Computed values

crystal  space group  system  functional  result
Mg2Y  I4/mmm  -  HSE06  elastic constant C13 35.60 GPa; elastic constant C33 50.16 GPa; elastic constant C44 43.61 GPa; Poisson's ratio (Hill average) 0.252; longitudinal speed of sound in a polycrystal 4.943 km/s; transverse speed of sound in a polycrystal 2.845 km/s
Cs2InH5  P4/mmm  -  r2SCAN  elastic constant C13 10.13 GPa; elastic constant C33 46.37 GPa; elastic constant C44 15.28 GPa; Poisson's ratio (Hill average) 0.211; longitudinal speed of sound in a polycrystal 2.988 km/s; transverse speed of sound in a polycrystal 1.808 km/s
TiFeGa  I4mm  in the unit cell of VFeGa  HSEsol  elastic constant C13 217.6 GPa; elastic constant C33 313.4 GPa; elastic constant C44 98.52 GPa; Poisson's ratio (Hill average) 0.327; longitudinal speed of sound in a polycrystal 7.021 km/s; transverse speed of sound in a polycrystal 3.556 km/s
Mn3Rh2Pt  P-3m1  -  PBEsol  elastic constant C13 124.2 GPa; elastic constant C33 352.4 GPa; elastic constant C44 79.96 GPa; largest spin moment on one atom 3.704 μB; Poisson's ratio (Hill average) 0.306; longitudinal speed of sound in a polycrystal 5.297 km/s
Sb3O4I  P4/mmm  -  PBEsol  elastic constant C13 38.47 GPa; elastic constant C33 81.86 GPa; elastic constant C44 30.94 GPa; Poisson's ratio (Hill average) 0.269; longitudinal speed of sound in a polycrystal 4.366 km/s; transverse speed of sound in a polycrystal 2.454 km/s
AgCu2Sn  I-4m2  -  PBEsol  elastic constant C13 99.01 GPa; elastic constant C33 154.5 GPa; elastic constant C44 33.20 GPa; Drude plasma energy (mean over directions) 7.354 eV; Drude plasma energy (in the basal plane) 7.501 eV; Drude plasma energy (along c) 7.052 eV
RbAuF6  R-3  -  PBEsol  elastic constant C13 6.45 GPa; elastic constant C33 35.04 GPa; elastic constant C44 4.79 GPa; Poisson's ratio (Hill average) 0.283; longitudinal speed of sound in a polycrystal 2.213 km/s; transverse speed of sound in a polycrystal 1.216 km/s
ScZrTaO6  P-31c  -  PBEsol  elastic constant C13 112.4 GPa; elastic constant C33 194.1 GPa; elastic constant C44 91.55 GPa; Poisson's ratio (Hill average) 0.287; longitudinal speed of sound in a polycrystal 6.795 km/s; transverse speed of sound in a polycrystal 3.715 km/s
ScTiCuGa  P4mm  -  PBEsol  elastic constant C13 106.1 GPa; elastic constant C33 137.6 GPa; elastic constant C44 76.87 GPa; Drude plasma energy (mean over directions) 2.821 eV; Drude plasma energy (in the basal plane) 3.031 eV; Drude plasma energy (along c) 2.346 eV
Cd5HgTe6  P31m  -  PBEsol  elastic constant C13 27.64 GPa; elastic constant C33 70.79 GPa; elastic constant C44 11.48 GPa; Poisson's ratio (Hill average) 0.350; longitudinal speed of sound in a polycrystal 3.102 km/s; transverse speed of sound in a polycrystal 1.488 km/s
RbAlSbH  P63mc  -  PBEsol  elastic constant C13 11.74 GPa; elastic constant C33 40.34 GPa; elastic constant C44 16.00 GPa; Poisson's ratio (Hill average) 0.235; longitudinal speed of sound in a polycrystal 3.780 km/s; transverse speed of sound in a polycrystal 2.223 km/s
CaPdAuAg  I-4m2  -  PBEsol  elastic constant C13 83.74 GPa; elastic constant C33 144.1 GPa; elastic constant C44 50.32 GPa; Drude plasma energy (mean over directions) 5.367 eV; Drude plasma energy (in the basal plane) 5.196 eV; Drude plasma energy (along c) 5.695 eV
ordered ZnS0.8Se0.2  R3m  -  PBEsol  elastic constant C13 44.72 GPa; elastic constant C33 138.3 GPa; elastic constant C44 28.88 GPa; Poisson's ratio (Hill average) 0.308; longitudinal speed of sound in a polycrystal 5.181 km/s; transverse speed of sound in a polycrystal 2.730 km/s
CaPbSO6  P312  -  LDA  elastic constant C13 55.84 GPa; elastic constant C33 130.1 GPa; elastic constant C44 43.77 GPa; Poisson's ratio (Hill average) 0.310; longitudinal speed of sound in a polycrystal 5.640 km/s; transverse speed of sound in a polycrystal 2.959 km/s
Hf2NbMn3  R-3m  -  PBEsol  elastic constant C13 145.9 GPa; elastic constant C33 296.9 GPa; elastic constant C44 48.88 GPa; largest spin moment on one atom 0.868 μB; Poisson's ratio (Hill average) 0.362; longitudinal speed of sound in a polycrystal 4.781 km/s
Co2Cu3  R-3m  -  r2SCAN  elastic constant C13 103.1 GPa; elastic constant C33 321.3 GPa; elastic constant C44 58.04 GPa; largest spin moment on one atom 1.892 μB; Poisson's ratio (Hill average) 0.326; longitudinal speed of sound in a polycrystal 5.495 km/s
RbKSe  P4/nmm  -  PBEsol  elastic constant C13 12.37 GPa; elastic constant C33 32.14 GPa; elastic constant C44 6.69 GPa; Poisson's ratio (Hill average) 0.296; longitudinal speed of sound in a polycrystal 2.873 km/s; transverse speed of sound in a polycrystal 1.545 km/s
Ca2OPo  P4/nmm  -  LDA  elastic constant C13 20.32 GPa; elastic constant C33 114.3 GPa; elastic constant C44 17.80 GPa; Poisson's ratio (Hill average) 0.302
Ru2Co2Ni  I4mm  -  PBEsol  elastic constant C13 192.0 GPa; elastic constant C33 382.9 GPa; elastic constant C44 201.7 GPa; largest spin moment on one atom 0.750 μB; Poisson's ratio (Hill average) 0.250; longitudinal speed of sound in a polycrystal 6.457 km/s
NbRu2Cu  P4/mmm  -  HISS  elastic constant C13 254.1 GPa; elastic constant C33 331.2 GPa; elastic constant C44 186.9 GPa; Poisson's ratio (Hill average) 0.318; longitudinal speed of sound in a polycrystal 6.207 km/s; transverse speed of sound in a polycrystal 3.210 km/s
Sr2CuZn  R3m  -  rVV10  elastic constant C13 12.84 GPa; elastic constant C33 29.10 GPa; elastic constant C44 7.59 GPa; Poisson's ratio (Hill average) 0.315; longitudinal speed of sound in a polycrystal 3.026 km/s; transverse speed of sound in a polycrystal 1.572 km/s
YAgSi  P-6m2  -  r2SCAN  elastic constant C13 70.63 GPa; elastic constant C33 65.52 GPa; elastic constant C44 52.62 GPa; Drude plasma energy (mean over directions) 4.795 eV; Drude plasma energy (in the basal plane) 3.578 eV; Drude plasma energy (along c) 6.585 eV
Fe3Co3Pt2Ni2  P4mm  -  r2SCAN  elastic constant C13 187.6 GPa; elastic constant C33 264.4 GPa; elastic constant C44 147.3 GPa; largest spin moment on one atom 3.115 μB; Poisson's ratio (Hill average) 0.313; longitudinal speed of sound in a polycrystal 5.367 km/s
Ti2C  P-3m1  -  r2SCAN  elastic constant C13 44.42 GPa; elastic constant C33 275.1 GPa; elastic constant C44 19.43 GPa; Poisson's ratio (Hill average) 0.323
In4GeP2Te  I-42m  -  r2SCAN  elastic constant C13 41.71 GPa; elastic constant C33 79.14 GPa; elastic constant C44 33.80 GPa; Poisson's ratio (Hill average) 0.289; longitudinal speed of sound in a polycrystal 4.162 km/s; transverse speed of sound in a polycrystal 2.268 km/s
LaCoCd5  P4/mmm  -  PBEsol  elastic constant C13 56.00 GPa; elastic constant C33 87.01 GPa; elastic constant C44 18.86 GPa; largest spin moment on one atom 1.134 μB; Poisson's ratio (Hill average) 0.372; longitudinal speed of sound in a polycrystal 3.289 km/s